According to HSE06, Br₆PbTh (R3̄) has a calculated least direct gap of 4.34 eV.
At the HSE06 level, Al₄As₇Li₉ (F4̄3m) shows a calculated least direct gap of 0.96 eV.